crystal, space group, theory, isochoric heat capacity (50 K) [J/(mol K)], isochoric heat capacity (100 K) [J/(mol K)], isochoric heat capacity (200 K) [J/(mol K)], isochoric heat capacity (298 K) [J/(mol K)], isochoric heat capacity (600 K) [J/(mol K)], isochoric heat capacity (1000 K) [J/(mol K)], experimental value
monoclinic LaSiF7, "P21/c, monoclinic", DFT-r2SCAN, 36.0, 81.0, 142.2, 174.6, 208.8, 218.7, -
NaCdPO4, Pnma, DFT-r2SCAN, 23.8, 60.2, 101.5, 124.6, 155.4, 166.6, -
trigonal SrIrTeO6, "P312, trigonal", DFT-r2SCAN, 30.6, 72.0, 132.3, 168.3, 207.0, 217.8, -
rhombohedral Bi2MgHfO6, "R3, rhombohedral", DFT-r2SCAN, 46, 96, 169, 204, 236, 244, -
orthorhombic Ag2GeO3, "Cmc21, orthorhombic", DFT-r2SCAN, 43.8, 73.2, 105.0, 121.8, 140.4, 145.8, -
orthorhombic GdPS, "Pnma, orthorhombic", DFT-r2SCAN, 16.2, 39.3, 60.9, 67.8, 72.9, 74.1, -
trigonal BaRhTeO6, "P312, trigonal", DFT-r2SCAN, 34.2, 72.9, 133.2, 169.2, 207.0, 217.8, -
Ag2MgSnTe4, I-4, r2SCAN+rVV10, 100.0, 154.4, 184.8, 192.8, 197.6, 199.2, -
cubic Sc6Co16Si7, "Fm-3m, cubic", DFT-r2SCAN, 78, 316, 563, 644, 702, 716, -
monoclinic Sc4OsCl4, "C2/c, monoclinic", DFT-r2SCAN, 46.8, 129.6, 191.7, 208.8, 220.5, 223.2, -
SrPdWO6, P312, DFT-r2SCAN, 33.3, 74.7, 134.1, 169.2, 207.0, 217.8, -
AgZnScF6, P-31c, DFT-r2SCAN, 54.0, 107.1, 169.2, 194.4, 216.0, 221.4, -
GaSe, C2/m, r2SCAN+rVV10, 16.0, 32.0, 43.8, 47.0, 49.2, 49.6, "GaSe (phase not stated): heat capacity = 48.6 J/(mol K) (single crystal, 298.15 K, calorimetry)"
orthorhombic Mn2O3F, "Amm2, orthorhombic", r2SCAN+U, 9.0, 36.6, 84.6, 111.0, 137.4, 145.2, -
orthorhombic MgSe2O5, "Pbcn, orthorhombic", DFT-r2SCAN, 25.6, 66.4, 120.8, 150.4, 183.2, 192.8, -
rock-salt RbBr, -, r2SCAN+rVV10, 34.4, 45.0, 48.6, 49.4, 49.8, 49.8, "heat capacity = 52.8 J/(mol K) (fcc, 298 K)"
monoclinic Pb2CdTeO6, "C2/c, monoclinic", DFT-r2SCAN, 61, 113, 175, 206, 236, 244, -
Ba2MgS3, Pnma, r2SCAN+rVV10, 45.0, 91.8, 128.4, 139.2, 147.0, 148.8, -
orthorhombic BaAg2TiO4, "I222, orthorhombic", DFT-r2SCAN, 60.8, 104.0, 147.2, 168.0, 189.6, 196.0, -
NaAg3HfSe4, P-43m, r2SCAN+rVV10, 101.7, 169.2, 207.0, 216.0, 222.3, 224.1, -
Ba4Sb2O, I4mm, r2SCAN+rVV10, 100.1, 142.1, 163.8, 169.4, 173.6, 174.3, -
monoclinic CuMgP4O12, "C2/c, monoclinic", DFT-r2SCAN, 38, 108, 216, 283, 380, 419, -
alpha-PrB3O6, -, DFT-r2SCAN, 18, 54, 105, 141, 203, 229, -
triclinic BaHfSe3, "P-1, triclinic", r2SCAN+rVV10, 62.0, 97.5, 116.5, 121.0, 123.5, 124.5, -
monoclinic Bi2(SO4)3, "C2/c, monoclinic", DFT-r2SCAN, 76, 146, 226, 279, 366, 400, -
tetragonal ZrTaVO6, "P42nm, tetragonal", r2SCAN+U, 21.6, 65.7, 135.0, 171.0, 207.9, 217.8, -
trigonal Ba3Sc2WO9, "P-3m1, trigonal", DFT-r2SCAN, 61, 148, 253, 303, 352, 366, -
rhombohedral Li2(BH4)(NH2), "R-3, rhombohedral", DFT-r2SCAN, 13, 43, 92, 121, 168, 200, -
tetragonal BaZnAsF, "P4/nmm, tetragonal", DFT-r2SCAN, 34.8, 68.4, 89.6, 94.8, 98.4, 99.2, -
tetragonal MgAs2, "I4122, tetragonal", DFT-r2SCAN, 20.7, 44.4, 63.9, 69.6, 73.5, 74.4, -
rhombohedral BaSrTeSe, "R3m, rhombohedral", r2SCAN+rVV10, 54.0, 84.0, 95.2, 97.6, 99.2, 99.6, -
orthorhombic Rb2MnCrS4, "Fddd, orthorhombic", r2SCAN+rVV10, 74.4, 122.4, 166.4, 182.4, 194.4, 197.6, -